Simulation summary

[r2SCAN] Y3SbO6 [R-3]: unit cell volume (hexagonal axes, 60 atoms) = 912.0 Å³, volume per atom = 15.20 Å³
[PET-MAD-S 1.6 (machine-learned potential)] K4Na2SbBi [P-6m2]: unit cell volume = 310.5 Å³, number of atoms in the cell = 8
[LDA] indium aluminum antimonide In2AlSb3 [I-4m2]: unit cell volume (12 atoms) = 383.6 Å³
[PBE] Zr3CN2 [P-3m1] (remark: doubtful): unit cell volume = 74.82 Å³, number of formula units Z = 1
[r2SCAN+rVV10] bismuth manganese molybdenum telluride BiMnMoTe4 [R3m]: unit cell volume (hexagonal axes, Z = 3) = 611.5 Å³
[r2SCAN] barium copper phosphide BaCu2P4 [Fddd]: unit cell volume (56 atoms) = 1051 Å³, volume per atom = 18.77 Å³
[WC] palladium telluride PdTe [Fm-3m]: unit cell volume (8 atoms) = 167.3 Å³, volume per atom = 20.92 Å³
[PET-OMat-S (machine-learned potential)] Sc3Co6Cd2In intermetallic [C2/m]: unit cell volume (24 atoms) = 358.8 Å³